{"compound": "K₂O₃Pb", "space_group": "#36", "method": "r2SCAN", "cell volume V [Å³]": 444.7, "number of formula units Z": 4}
{"compound": "ReTi", "space_group": "#65", "method": "PBE", "cell volume V (Z = 2) [Å³]": 61.00}
{"compound": "Mo2IrAl9", "space_group": "P312", "method": "MS-PBEl", "cell volume V [Å³]": 181.1, "number of formula units Z": 1}
{"compound": "LaRuSi₃", "space_group": "#107", "method": "HSE12s", "cell volume V (Z = 2) [Å³]": 177.9}
{"compound": "Hf₂N₄TiZr", "space_group": "#187", "method": "TM", "cell volume V [Å³]": 89.28, "number of atoms in the cell": 8}
{"compound": "AcP", "space_group": "#225", "method": "r2SCAN", "cell volume V [Å³]": 251.7, "number of atoms in the cell": 8}
{"compound": "InLaLuMg", "space_group": "#216", "method": "r2SCAN", "cell volume V (Z = 4) [Å³]": 444.8}
{"compound": "PbPd₇", "space_group": "#139", "method": "PBEsol", "cell volume V (Z = 2) [Å³]": 247.3}
{"compound": "MoTaW₂", "space_group": "#71", "method": "r2SCAN", "cell volume V [Å³]": 130.1, "number of formula units Z": 2}
{"compound": "CN₃Ti₄", "space_group": "#123", "method": "PET-OMat-S (machine-learned potential)", "cell volume V (8 atoms) [Å³]": 78.05, "volume per atom [Å³]": 9.756}
{"compound": "InO₂Pd", "space_group": "#194", "method": "SevenNet-l3i5 (machine-learned potential)", "cell volume V (Z = 2) [Å³]": 117.5}
{"compound": "CdTe₄Zn₃", "space_group": "#186", "method": "r2SCAN", "cell volume V [Å³]": 482.5, "number of atoms in the cell": 16}
{"compound": "Al₂Rh", "space_group": "#225", "method": "PBEsol", "cell volume V [Å³]": 197.0, "number of atoms in the cell": 12}
{"compound": "Cd₂Se₃Zn", "space_group": "#156", "method": "r2SCAN", "cell volume V (Z = 1) [Å³]": 160.5}
{"compound": "Br₆I₃Li₂Na", "space_group": "#12", "method": "AM05", "cell volume V (24 atoms) [Å³]": 831.5}
{"compound": "Fe₁₂NaSb₆", "space_group": "#162", "method": "r2SCAN", "cell volume V [Å³]": 326.2, "number of atoms in the cell": 19}
{"compound": "Au₂HfZn", "space_group": "#123", "method": "r2SCAN", "cell volume V (Z = 1) [Å³]": 69.60, "volume per atom [Å³]": 17.40}
{"compound": "Cs₂K₂SeTe", "space_group": "#74", "method": "HSE06", "cell volume V [Å³]": 1066, "number of atoms in the cell": 24, "volume per atom [Å³]": 44.42}
{"compound": "CsH₄Rb₃", "space_group": "#221", "method": "r2SCAN", "cell volume V [Å³]": 229.1, "number of formula units Z": 1, "volume per atom [Å³]": 28.64}
{"compound": "Al₅CoGd", "space_group": "#123", "method": "r2SCAN", "cell volume V [Å³]": 120.2, "number of atoms in the cell": 7}
{"compound": "LaRuGe", "space_group": "P4/nmm", "method": "r2SCAN+rVV10", "cell volume V [Å³]": 131.0, "number of formula units Z": 2, "volume per atom [Å³]": 21.83}
{"compound": "SbSi", "space_group": "#225", "method": "PET-OMat-S (machine-learned potential)", "cell volume V (8 atoms) [Å³]": 179.1}
{"compound": "MgCd2PI3", "space_group": "Pm", "method": "r2SCAN+rVV10", "cell volume V [Å³]": 246.1, "number of formula units Z": 1, "volume per atom [Å³]": 35.16}
{"compound": "PbZnF4", "space_group": "Cmc21", "method": "r2SCAN", "cell volume V (Z = 4) [Å³]": 333.4}
{"compound": "LiPtH2", "space_group": "R-3m", "method": "r2SCAN", "cell volume V (hexagonal axes) [Å³]": 103.3, "number of atoms in the cell": 12, "volume per atom [Å³]": 8.610}
{"compound": "MgPt₆Zn", "space_group": "#225", "method": "PBEsol", "cell volume V (32 atoms) [Å³]": 471.6}
{"compound": "HfRuSc₄", "space_group": "#123", "method": "HSE06", "cell volume V (6 atoms) [Å³]": 132.5, "volume per atom [Å³]": 22.09}
{"compound": "O₄PbZn₃", "space_group": "#115", "method": "r2SCAN", "cell volume V (Z = 1) [Å³]": 109.8}
{"compound": "GdRuGe", "space_group": "Pnma", "method": "r2SCAN", "cell volume V (Z = 4) [Å³]": 227.3}
{"compound": "La₂O₅Te", "space_group": "#4", "method": "PBE", "cell volume V [Å³]": 282.9, "number of atoms in the cell": 16}
{"compound": "Ni2BeZn", "space_group": "Fm-3m", "method": "r2SCAN", "cell volume V [Å³]": 164.8, "number of atoms in the cell": 16}
{"compound": "H₆Ni₂Th", "space_group": "#189", "method": "r2SCAN", "cell volume V [Å³]": 72.27, "number of formula units Z": 1}